Calculated properties

Crystal & Space group & Method & Remark & Result \\
\hline
CoB & Cmcm & HSE06 & - & unit cell volume (Z = 4) 59.99 Å³ \\
tetragonal KCuC₂ & P4/mmm & r²SCAN & - & cell volume 89.05 Å³; number of atoms in the cell 4 \\
trigonal Ti₂NbMoN₄ & P3m1 & SevenNet-l3i5 (machine-learned potential) & - & unit-cell volume 84.09 Å³; number of formula units Z 1; volume per atom 10.51 Å³ \\
cubic Ni₄CoGeO₈ & F4̄3m & r2SCAN+U & - & cell volume 555.0 Å³; number of atoms in the cell 56 \\
Ba2ZnTeO6 & Fm-3m & r2SCAN+rVV10 & - & conventional cell volume 534.4 Å³; number of atoms in the cell 40 \\
monoclinic RbLi₃Al₄H₄ & Pm & r²SCAN & - & unit cell volume 242.7 Å³; number of formula units Z 1 \\
triclinic Ba₈PbSn₇O₁₆ & P1 & r2SCANh & - & cell volume 632.6 Å³; number of formula units Z 1 \\
IrCu & P-6m2 & GGA-PBEsol & - & unit cell volume (Z = 1) 26.10 Å³ \\
orthorhombic LiAg₂I₃ & Cmme & r2SCAN+rVV10 & - & unit-cell volume 747.1 Å³; number of formula units Z 4 \\
AgCuHgGeSe4 & C2 & r²SCAN & - & cell volume V (16 atoms) 397.4 Å³ \\
hexagonal MgNiP & P6̄m2 & LDA & - & volume of the unit cell (Z = 1) 42.63 Å³; volume per atom 14.21 Å³ \\
monoclinic In₂AlGaSSe₃ & Cm & HSE06+D3 & - & unit cell volume 426.4 Å³; number of atoms in the cell 16; volume per atom 26.65 Å³ \\
BiAs & R3m & PET-OMAD-S (machine-learned potential) & - & unit cell volume (hexagonal axes) 164.4 Å³; number of atoms in the cell 6; volume per atom 27.40 Å³ \\
tetragonal TbDy(PO₄)₂ & I4̄m2 & r²SCAN & - & unit cell volume (24 atoms) 287.8 Å³; volume per atom 11.99 Å³ \\
hexagonal ZrSb & P6₃/mmc & r2SCAN+rVV10 & - & unit-cell volume (4 atoms) 101.1 Å³ \\
orthorhombic Cs₂CuBi & Cmcm & r²SCAN & - & unit cell volume 681.3 Å³; number of formula units Z 4 \\
monoclinic Li₃ZrCl₇ & Cm & r2SCAN+rVV10 & - & unit-cell volume (Z = 2) 594.2 Å³; volume per atom 27.01 Å³ \\
AlAsS4 & I-4 & LDA & doubtful: it relaxed to a cell whose proportions differ from the given one's by over 8% & cell volume (Z = 2) 261.5 Å³ \\
tetragonal TiCr₃Ni₁₂ & P4/mmm & r²SCAN & - & unit cell volume (Z = 1) 177.4 Å³ \\
orthorhombic Mo₅B₆ & Cmmm & r²SCAN & - & cell volume V 216.7 Å³; number of formula units Z 2 \\
monoclinic Sn₄GeSe₁₀ & C2/m & rVV10 & - & unit-cell volume 789.3 Å³; number of atoms in the cell 30; volume per atom 26.31 Å³ \\
rhombohedral LiMnF₃ & R3c & r2SCAN+U & - & unit cell volume (hexagonal axes) 329.1 Å³; number of atoms in the cell 30 \\
rhombohedral AgNO₃ (silver nitrate) & R3c & GGA-PBEsol & - & cell volume (hexagonal axes) 384.3 Å³; number of formula units Z 6 \\
ZrNiGe half-Heusler & - & r²SCAN & - & volume of the unit cell (12 atoms) 200.9 Å³ \\
Tl3OCl & P63/mmc & r2SCAN+rVV10 & - & conventional cell volume (Z = 2) 254.4 Å³; volume per atom 25.44 Å³ \\
Ba2SrCaTe4 & P2/m & GGA-PBEsol & - & volume of the conventional unit cell 301.3 Å³; number of atoms in the cell 8 \\
rhombohedral La₈Te₃I₈ & R3̄m & r²SCAN & - & unit cell volume (hexagonal axes, 57 atoms) 2359 Å³; volume per atom 41.39 Å³ \\
tetragonal MnPd₅Zn₄ & P4/mmm & r²SCAN & - & unit cell volume (10 atoms) 141.0 Å³; volume per atom 14.10 Å³ \\
tetragonal Cs₄CuCrF₈ & I4/mcm & PBE+U & - & unit cell volume (56 atoms) 1151 Å³ \\
tetragonal IrRhSn₄ & P4/mmm & r²SCAN & - & conventional cell volume (Z = 1) 128.8 Å³ \\
monoclinic LiGeBiSe₃ & Cm & HSE06 & - & unit cell volume 1168 Å³; number of formula units Z 8; volume per atom 24.33 Å³ \\
triclinic PbAl₉P₉Te₂S₃₆ & P1 & r2SCAN+rVV10 & - & unit-cell volume 1432 Å³; number of atoms in the cell 57; volume per atom 25.13 Å³ \\